- tetragonal Tb2CdGe2 (terbium cadmium germanide) (P4/mbm), (301) slab: r²SCAN surface energy per unit area 1.20 J m⁻²
- orthorhombic La3ZnO (lanthanum zinc oxide) (Imma), (011) slab, top layer a half layer of O, then La: r2SCAN+rVV10 surface energy per unit area 1.15 J m⁻²
- LiNbO3-type ZnSnO3 (R3c), (01-12) surface: r²SCAN (remark: may be polar) surface energy per unit area 1.59 J m⁻²
- cubic Ti3GaC4 (titanium gallium carbide) (Pm-3m), (221) slab: r²SCAN surface energy per unit area 1.37 J m⁻²
- monoclinic Pt6Si5 (platinum silicide) (P2_1/m), (10-1) slab: r²SCAN surface energy per unit area 1.67 J m⁻²
- ζ-Ti4N3, (10-14) slab: r²SCAN surface energy per unit area 2.20 J m⁻²
- tetragonal La2MgO4 (lanthanum magnesium oxide) (I4/mmm), (001) slab, top layer O, then La: r²SCAN surface energy per unit area 1.21 J m⁻²
- monoclinic CuMnS4 (copper manganese sulfide) (P2_1/c), (001) slab: r²SCAN surface energy per unit area 0.34 J m⁻²
- Y2SnC (P63/mmc), (10-10) surface, 15.5 Å film: GGA-PBEsol surface energy per unit area 1.42 J m⁻²
- orthorhombic ScRhGe (scandium rhodium germanide) (Pnma), (101) slab: r²SCAN surface energy per unit area 1.48 J m⁻²
- HoAu4 (I4/m), (101) surface, ending in Au over Au and Ho: r²SCAN surface energy per unit area 1.30 J m⁻²
- B20 AlPt, (110) slab, top layer Al, then AlPt: r²SCAN surface energy per unit area 1.90 J m⁻²